orthorhombic TiAlSe3 [Pnma] by DFT-PBEsol -> E_f -0.8 eV/atom
cubic Na4TlCu3F12 [Im-3] by r2SCAN+U -> Vzz(Na) 0.71 ×10²¹ V/m², ηQ(Na) 0.00, Na quadrupolar coupling constant CQ (absolute value) 1.77 MHz, highest ν_NQR(Na) 0.887 MHz, Vzz(Tl) 0.00 ×10²¹ V/m², Vzz(Cu) -16.3 ×10²¹ V/m²
InGaSSe2, 2D sheet, two layers, turned 180°, Se over In by HSE06+D3(BJ) (remark: doubtful: the run may have ended in a false, metastable or unconverged electronic or spin state) -> ionization potential 4.3 eV
triclinic GdBi15Te15Se16S(101) surface [P1] by r2SCAN+rVV10 -> surface energy γ 0.4 J m⁻²
monoclinic ordered Mg0.5Cd0.5Br2 [C2/m] by r2SCAN+rVV10 shifted to the HSE06 gap -> refractive index extrapolated to infinite wavelength 1.92, optical permittivity ε_opt 3.68, n(589 nm) 1.96, Δn (long-wavelength limit) 0.039, optical anisotropy Δn (589 nm) 0.043, Abbe value 30
cubic Y2O3 [Ia-3], B substitutional on O (BO), in the growth that favours it most by r2SCAN with HSE06 band edges (remark: further charges may be stable) -> formation energy E_f of the defect with charge +3 for a Fermi level at the top of the valence band -7.93 eV, formation energy E_f of the defect with charge +2 for a Fermi level at the top of the valence band -4.47 eV, formation energy E_f of the defect with charge +1 for a Fermi level at the top of the valence band -0.15 eV, formation energy E_f of the defect with charge 0 for a Fermi level at the top of the valence band 3.79 eV, formation energy E_f of the defect with charge -1 for a Fermi level at the top of the valence band 8.21 eV, formation energy E_f of the defect with charge -2 for a Fermi level at the top of the valence band 13.42 eV
triclinic MgMo3S4 [P-1] by DFT-r2SCAN -> average Bader volume of Mg 6.0 Å³, average Bader volume of Mo 13.4 Å³, average Bader volume of S 24.0 Å³
orthorhombic Cd2PdO4 [Pbam] by r2SCAN shifted to the HSE06 gap -> refractive index extrapolated to infinite wavelength 2.53, optical permittivity ε_opt 6.40, n(589 nm) 2.73, Δn (long-wavelength limit) 0.115, optical anisotropy Δn (589 nm) 0.145, threshold energy for direct absorption of 1 per micrometer 2.76 eV
hexagonal Zr3IrPt2Al3 [P-62m] by DFT-r2SCAN -> atomic volume 18 Å^3/atom
orthorhombic ZnSiO3 [Ibam] by DFT-r2SCAN (remark: elastically unstable) -> second-order elastic constant C11 112 GPa, second-order elastic constant C12 26.3 GPa, second-order elastic constant C13 25.7 GPa, second-order elastic constant C22 31.3 GPa, second-order elastic constant C23 28.0 GPa, second-order elastic constant C33 240 GPa
double perovskite Ca2MnReO6 [P21/c] by r2SCAN+U -> Mn quadrupolar coupling constant CQ (absolute value) 24.8 MHz, highest ν_NQR(Mn) 7.15 MHz, Vzz(Re) 12.6 ×10²¹ V/m², ηQ(Re) 0.44, Re quadrupolar coupling constant CQ (absolute value) 591 MHz, highest ν_NQR(Re) 171 MHz
orthorhombic C2H6O6Sr [P2_12_12_1] by r2SCAN+rVV10 -> mean atoms-in-molecules (AIM) charge on Sr 1.70 e, mean atoms-in-molecules (AIM) charge on H 0.45 e, mean atoms-in-molecules (AIM) charge on C 1.72 e, mean atoms-in-molecules (AIM) charge on O -1.30 e
Cs2Pb2(CO3)TeF2 [P-6m2], (11-22) surface by HSE06, as a correction to r2SCAN (remark: about 0.7 eV less on a face of like energy) -> surface IP (HSE06) 4.05 eV, depth of the HSE06 conduction band minimum below the vacuum level 2.14 eV
hexagonal MoAs2Te2 [P6_3/mmc] by r2SCAN+rVV10 -> total magnetic moment per atom 0.0 μB/atom
In6N2P2SbAs [P1] by DFT-r2SCAN -> ρ 5.747 g/cm³, mean NN distance 2.336 angstrom, cell length a 6.973 angstrom, lattice parameter b 6.975 angstrom, c-axis lattice parameter 7.052 angstrom, As–neighbour distance averaged over the 4 closest atoms 2.640 angstrom
triclinic Rb2Li2SiO4 [P-1] by DFT-r2SCAN -> dE_g/dP 132 meV/GPa, calculated hydrostatic deformation potential of the gap (dE_g/dlnV) -6.64 eV, calculated V(∂Eg^dir/∂V) -6.62 eV, hydrostatic bulk modulus 50.1 GPa
rhombohedral Ni3CuSi6 [R-3m] by DFT-r2SCAN -> ħω_p (intraband, unscreened) 5.60 eV, lowest unscreened intraband plasma energy over electric-field directions 3.13 eV, ħω of the lowest plasmon 19.54 eV, solar absorptivity of the opaque material 44 %, visible transmittance T_vis at a film thickness of 10 nm 25 %, energy width ΔE of the hyperbolic window 0.00 eV
trigonal SrInGeH(11-20) surface [P3m1] by r2SCAN+rVV10 -> surface energy γ 0.9 J m⁻²
VFeCo4Ga2 [P4/mmm] by DFT-r2SCAN -> atomic volume 12 Å^3/atom
rhombohedral ordered CdTe0.75Se0.25 [R3m], F substitutional on Te (FTe), site 3a at 0 0 0.94 by r2SCAN+rVV10 with HSE06 band edges -> transition level (1+/1-) above Ev 1.06 eV, transition level (1+/1-) below Ec 0.13 eV
KMgBe2F8 [P-1] by DFT-r2SCAN -> effective electron mass at 15° to the [1−11] direction 13 m_0, effective electron mass at 12° to the [011] direction 30 m_0
orthorhombic PdF4 [Cmce], 2D sheet, 3 layers by HSE06+D3(BJ) -> surface ionization potential 10.7 eV
orthorhombic Y4Pt3Cu [Pmm2] by DFT-r2SCAN -> bulk modulus 99 GPa
RbPbBiBr6 [P-31c] by r2SCAN+rVV10 -> hull distance 37 meV atom⁻¹, cohesive energy 2.86 eV/atom, ρ 4.60 g/cm³, heat of formation with spin-orbit effects included -1.072 eV/atom